DFT results

At the AMSET without the carriers' screening of phonons (r2SCAN's bands fitted to HSE06's, with spin-orbit coupling) level, BiCoTh in F$\bar{4}$3m (temperature: 900, bands: hse06, carriers: holes, doping: 19) shows a μ$_h$ (AMSET, 900 K) of 18 cm²/Vs, an AMSET hole mobility along the second-best axis at 900 K of 18 cm²/Vs, a relative contribution of polar optical phonons to hole scattering in the pure crystal at 900 K of 96 %, a 1/τ$_{POP}$ (holes, pure crystal, 900 K) of 94.6 per ps, a hole drift mobility μ computed using AMSET at a carrier density of 10¹⁹ cm⁻³ and 900 K of 17 cm²/Vs and an AMSET electrical conductivity at 900 K for a hole concentration of 10¹⁹ cm⁻³ of 28 S/cm.